Within HSE06, C₁₆H₁₇N₃O₂ in P1̄ is found to have a calculated energy gap of 4.89 eV.
CdZnPbSe₄ in I4̄ (lattice fixed to that of CdZnSnSe₄) was studied in HSE06, where its calculated energy gap equals 1.10 eV.
Pb2Sn2Se3Te in Pmm2 was studied in r2SCAN, where its calculated energy gap equals 0.00 eV.
Sc₃AlO₆ in P3̄m1 was studied in LDA, where its calculated energy gap equals 2.79 eV.
A chemically disordered alloy of Ge(Se₀.₉₃₇₅O₀.₀₆₂₅)₂ in I4̄2d was studied in HSE06 (remark: The cell didn't keep the structure that is given, since its atoms moved up to 0.9 Å from their sites, so its values are those of a distorted form), where its calculated energy gap equals 2.43 eV.
Within HSE06, Li2SeO3 in P-1 is found to have a calculated energy gap of 5.65 eV.
BaSrZnO₂Br₂ in Cm was studied in RS-DDH, where its calculated energy gap equals 6.09 eV.
LiAgCl₂ in P4̄m2 was studied in HSE06, where its calculated energy gap equals 4.07 eV.
zinc-blende BSb (single point on the r2SCAN geometry) was studied in QSGW, where its calculated energy gap equals 1.42 eV.
Within HSE06, corrected for spin-orbit coupling, Ba₂CuTeO₆ in C2/m is found to have a calculated energy gap of 3.52 eV.
Within HSE06+D3(BJ), BiS in C2/m (at 3 GPa) is found to have a calculated energy gap of 0.00 eV.
Mo₈Pd in I4/mmm was studied in LDA, where its calculated energy gap equals 0.00 eV.